Calculated properties

PtSe in P4_2/mmc by DD-RSH-CAM with spin-orbit coupling → calculated energy by which the lowest direct gap exceeds the band gap with the DD-RSH-CAM functional 0.18 eV
K2GeSi6O15 in P-1 by DD-RSH-CAM with spin-orbit coupling → calculated energy by which the lowest direct gap exceeds the band gap with the DD-RSH-CAM functional 0.32 eV
wurtzite zinc monoxide by DD-RSH-CAM with spin-orbit coupling → calculated energy by which the lowest direct gap exceeds the band gap with the DD-RSH-CAM functional 0.00 eV
magnesium telluride in Fm-3m by DD-RSH-CAM with spin-orbit coupling → calculated energy by which the lowest direct gap exceeds the band gap with the DD-RSH-CAM functional 2.03 eV
caesium nitrate in R3m by DD-RSH-CAM with spin-orbit coupling → calculated energy by which the lowest direct gap exceeds the band gap with the DD-RSH-CAM functional 0.00 eV